{"formula": "Cu16Cd7NiSn8Te16S16", "sg": "Fmm2", "xc": "r2SCAN+rVV10", "incompressibility [GPa]": 61}
{"formula": "TiTaNbMn3", "sg": "I4/mmm", "xc": "MACE-MPA-0 (machine-learned potential)", "incompressibility [GPa]": 232}
{"formula": "PtZn2Al", "sg": "P63/mmc", "xc": "PET-OMat-S (machine-learned potential)", "incompressibility [GPa]": 118}
{"formula": "AgCu3O2", "sg": "R-3m", "xc": "r2SCAN", "incompressibility [GPa]": 84}
{"formula": "AuIn5Te8", "sg": "C2", "xc": "r2SCAN+rVV10", "incompressibility [GPa]": 30}
{"formula": "Zr2ZnN", "sg": "R-3m", "xc": "HSE06", "incompressibility [GPa]": 133}
{"formula": "Fe2WO6", "sg": "R3m", "xc": "r2SCAN+U", "incompressibility [GPa]": 99}
{"formula": "TbNi4As2", "sg": "P42/mnm", "xc": "r2SCAN", "incompressibility [GPa]": 161}
{"formula": "half-Heusler ZrRhBi", "xc": "r2SCAN", "incompressibility [GPa]": 134}
{"formula": "CaAgTi(PO4)3", "sg": "R3c", "xc": "r2SCAN", "incompressibility [GPa]": 112}
{"formula": "Ni2IrPt", "sg": "P4/mmm", "xc": "r2SCAN", "incompressibility [GPa]": 255}
{"formula": "C2H20CuLi2N6O22P6", "sg": "P-1", "xc": "r2SCAN+rVV10", "incompressibility [GPa]": 34}